Simulation summary

crystal & symmetry & system & functional & remark & result \\
\hline
LiZnSb & F-43m & - & r²SCAN & - & volume 21.3 Å³ per atom \\
tetragonal ThB4 & P4/mbm & - & r²SCAN & - & colour CIELAB (L*) 72; colour CIELAB (a*) 3; colour CIELAB (b*) 10; colour CIELAB (C*) 10 \\
orthorhombic HfZr5Ti2 & Immm & - & r²SCAN & - & quadrupole coupling size (Ti) 6.83 MHz; highest NQR line (Ti) 1.45 MHz \\
tetragonal Ag2CdO4 & I41/a & mobile electrons & r²SCAN with spin–orbit coupling & The undoped crystal's own electrons and holes change the coefficient by 10 μV/K or more up to 10¹⁹ per cm³ at 900 K, and the second set's often at heavier doping and lower temperature too. Those values hang on the gap, and on giving electrons and holes the same relaxation time. r2SCAN usually makes a gap too narrow. HSE06 gives these bands a gap of 2.15 eV & Seebeck coefficient at 900 K (doping 1e+18 per cm³) -495 μV/K; Seebeck coefficient at 900 K (doping 1e+19 per cm³) -533 μV/K; Seebeck coefficient at 900 K (doping 1e+20 per cm³) -345 μV/K; Seebeck coefficient at 900 K (doping 1e+21 per cm³) -156 μV/K \\
orthorhombic CsPdAlF6 & Pnma & - & r²SCAN & - & isochoric specific heat at 298 K 0.491 J/(g K) \\
1L PdSe2 contacted by Mo(100) & - & - & r²SCAN+rVV10 & the sheet didn't stay whole & unrelaxed work of separation 5.271 J/m²; spacing 1.594 Å; work function of the contact 3.895 eV; change of vacuum level on adding the sheet 1.178 eV \\
orthorhombic ZrTi2Pt & Ama2 & - & HSE & - & theoretical band gap 0.00 eV \\
monoclinic NaPbVO4 & P21/m & - & r²SCAN+rVV10 & - & electron effective mass 2.30 electron masses \\
monoclinic BaGeS3 & P21/c & (001) face, BaS-terminated, with S beneath & r²SCAN+rVV10 & - & surface energy 0.56 J/m² \\
tetragonal MnRh4AuGa2 & P4/mmm & - & r²SCAN & - & interband ε2 (3 eV) 14; interband ε2 (5 eV) 7.4 \\
monoclinic SrGa2O4 & P21/c & - & r²SCAN+D4 & - & lattice constant a 8.342 Å; lattice constant b 8.959 Å; lattice constant c 10.665 Å; cell angle β 93.97 degrees \\
Ba2SrCaTa2O9 & P-3m1 & - & DFT-LDA & - & mean electronic relative permittivity 4.551; long-wavelength refractive index (mean over directions) 2.133; birefringence (extraordinary less ordinary index) -0.033 \\